{"compound": "Ta2Ti2Cu3", "space_group": "P3m1, no. 156", "method": "PET-OMAD-S (machine-learned potential)", "unit cell volume (Z = 1) [Å³]": 100.6, "volume per atom [Å³]": 14.37}
{"compound": "Sr2TiPbO6", "space_group": "Amm2", "method": "MACE-MPA-0 (machine-learned potential)", "volume of the conventional unit cell [Å³]": 289.7, "number of atoms in the cell": 20, "volume per atom [Å³]": 14.48}
{"compound": "NbOBrI2", "space_group": "C2/m", "method": "rev-vdW-DF2", "cell volume V [Å³]": 582.9, "number of atoms in the cell": 20}
{"compound": "Sr3Ga2CrO8", "space_group": "P21, no. 4", "method": "PBE+U", "volume of the unit cell (28 atoms) [Å³]": 365.7}